Simulation summary

tetragonal Zr2Ni2GaBi (No. 122), electron transport | HSE06 + SOC | thermopower at 300 K for a doping level of 1e+18 cm⁻³ -498 μV K⁻¹ | thermopower at 300 K for a doping level of 1e+19 cm⁻³ -307 μV K⁻¹ | thermopower at 300 K for a doping level of 1e+20 cm⁻³ -149 μV K⁻¹ | thermopower at 300 K for a doping level of 1e+21 cm⁻³ -38 μV K⁻¹
α-rhombohedral boron, p-type carriers | HSE06 + SOC | thermopower at 300 K for a doping level of 1e+18 cm⁻³ 386 μV K⁻¹ | thermopower at 300 K for a doping level of 1e+19 cm⁻³ 198 μV K⁻¹ | thermopower at 300 K for a doping level of 1e+20 cm⁻³ 63 μV K⁻¹